Calculated properties

We ran r2SCAN+rVV10 on Au2PdTe4 in Imma, #74 and found that its absorption cross section per particle volume (C_abs/V) for a small sphere immersed in water, 400 to 700 nm is 23 μm²/μm³ and its absorption cross section per particle volume (C_abs/V) for a small sphere immersed in water, 700 to 1350 nm is 5.2 μm²/μm³.